Calculated properties

rev-vdW-DF2 gives WTi₂Se₆ (space group P6̄m2) a volume of the unit cell of 197.4 Å³ and a number of atoms in the cell of 9.
MACE-MPA-0 (machine-learned potential) gives lanthanum sesquioxide (space group Pnma) a volume of the unit cell of 320.4 Å³, a number of atoms in the cell of 20 and a volume per atom of 16.02 Å³.
PET-OMat-S (machine-learned potential) gives YAg3AuIn (space group R3m) a volume of the unit cell (hexagonal axes) of 370.0 Å³ and a number of atoms in the cell of 18.
PET-OMAD-S (machine-learned potential) gives HgZn₄SeTe₄ (space group Cm) a volume of the unit cell (20 atoms) of 558.8 Å³.
TM predicts that NbZn2Al3 (space group P4/mmm) (remark: doubtful: the cell isn't fully relaxed) has a volume of the unit cell of 93.36 Å³, a number of formula units Z of 1 and a volume per atom of 15.56 Å³.
SevenNet-0 (machine-learned potential) predicts that SnSi5Ge6 (space group Pmm2) has a volume of the unit cell of 274.8 Å³, a number of formula units Z of 1 and a volume per atom of 22.90 Å³.
SevenNet-l3i5 (machine-learned potential) gives Pd4Pt4Ag (space group I4/mmm) a volume of the unit cell (18 atoms) of 284.6 Å³.
r²SCAN gives ScPd₁₂Bi₃ (space group P4/mmm) a volume of the unit cell (16 atoms) of 269.4 Å³.
BLYP gives ThOTe (space group P4/nmm) (remark: it relaxed far from the starting structure) a volume of the unit cell of 252.2 Å³ and a number of formula units Z of 2.
r²SCAN gives La5Ag4Cd (space group P4/mmm) a volume of the unit cell of 282.6 Å³, a number of formula units Z of 1 and a volume per atom of 28.26 Å³.
r²SCAN gives Ti7InB12Sb (space group P3m1) a volume of the unit cell of 218.8 Å³, a number of atoms in the cell of 21 and a volume per atom of 10.42 Å³.
rev-vdW-DF2 gives Os3O6Br5Cl (space group Fmm2) (remark: doubtful: it relaxed to a cell whose proportions differ from the given one's by over 8%) a volume of the unit cell (Z = 4) of 1236 Å³.
PET-OMat-S (machine-learned potential) gives Cr₁₆CoNi (space group C2/m) a volume of the unit cell (36 atoms) of 414.1 Å³ and a volume per atom of 11.50 Å³.
r²SCAN gives RuSn₂ (space group I4/mcm) a volume of the unit cell (Z = 4) of 234.4 Å³.
GGA-PBE gives Ga₂NAs (space group P3m1) a volume of the unit cell of 70.34 Å³, a number of atoms in the cell of 4 and a volume per atom of 17.59 Å³.
PET-OMat-S (machine-learned potential) predicts that SiGe (space group Cm) has a volume of the unit cell of 263.3 Å³, a number of atoms in the cell of 12 and a volume per atom of 21.95 Å³.